Simulation summary

When NaLaSn2O6 in R3 is calculated with PBEsol, the mean atomic volume is 12.8 Å³/atom.
When the lithium calcium bismuth selenide LiCa₂BiSe₄ in P2/m is calculated with r2SCAN+rVV10 shifted to the HSE06 gap, the static index of refraction (electronic only) is 2.75, the high-frequency relative permittivity is 7.56, the n(589 nm) is 3.07, the optical anisotropy Δn in the long-wavelength limit is 0.103, the birefringence at 589 nm is 0.166 and the energy at which direct absorption first reaches 1 per micrometre is 2.41 eV.